formula & symmetry & case & method & remark & result \\
\hline
Ba$_2$TiS$_4$ & P2$_1$/m & F substituting for S, 4f site at (-0.01, 0.01, 0.72) & r2SCAN+rVV10 with HSE06 band edges & further charges may be stable & transition level above valence band (+1/0) 2.25 eV; transition level below conduction band (+1/0) 1.05 eV \\
MgZn$_3$S$_4$ & P$\bar{4}$3m & N substituting for S & hybrid DFT (HSE06) & - & transition level above valence band (0/-1) 0.56 eV; transition level below conduction band (0/-1) 3.01 eV \\
CuAuGa2O4 & P-6m2 & interstitial H & r2SCAN with HSE06 band edges & - & transition level above valence band (+1/0) 0.77 eV; transition level below conduction band (+1/0) 0.73 eV \\
zinc tetraphosphide & P4$_1$2$_1$2 & Si substituting for P, 8b site (0.07, 0.68, 0.8) & DD-RSH-CAM & - & transition level above valence band (0/-1) 0.01 eV; transition level below conduction band (0/-1) 1.49 eV \\
zinc-blende gallium arsenide & F$\bar{4}$3m & Si substituting for As complexed with a missing As atom & DFT (r2SCAN) & - & transition level above valence band (+2/0) 0.05 eV; transition level above valence band (0/-2) 0.82 eV \\
Zn$_2$Sn$_2$As$_3$N & C2 & O substituting for N & hybrid DFT (HSE06) & - & transition level above valence band (+1/0) 0.28 eV; transition level below conduction band (+1/0) 0.00 eV \\
K2NiF4-type calcium orthogermanate & I4/mmm & Ge self-interstitial & r2SCAN with HSE06 band edges & - & transition level above valence band (+4/+2) 2.39 eV; transition level below conduction band (+4/+2) 2.69 eV; transition level above valence band (+2/0) 3.29 eV; transition level below conduction band (+2/0) 1.79 eV; transition level above valence band (0/-1) 3.57 eV; transition level below conduction band (0/-1) 1.51 eV \\
K$_2$Na$_4$Be$_2$O$_5$ & P4$_2$/mnm & missing Be atom & r2SCAN with HSE06 band edges & - & transition level above valence band (+2/+1) 0.56 eV; transition level below conduction band (+2/+1) 3.58 eV; transition level above valence band (-1/-2) 3.02 eV; transition level below conduction band (-1/-2) 1.13 eV \\